Calculated properties

- strontium dysprosium oxide SrDy<sub>2</sub>O<sub>4</sub> in #227: Boltzmann equation in r2SCAN off-diagonal fraction κ<sub>OD</sub>/κ<sub>L</sub> at 600 K (BTE, r2SCAN) 8.05 %, r2SCAN Boltzmann-transport lattice thermal conductivity anisotropy (highest/lowest direction) at 600 K 1.00, κ<sub>lat</sub> along the lowest-conductivity axis (T = 600 K, BTE, r²SCAN) 6.08 W/(m·K), r2SCAN BTE mode-averaged phonon linewidth normalized by frequency at 600 K 4.15 %, κ<sub>l</sub>,avg at T = 600 K (r²SCAN) 6.08 W/(m·K)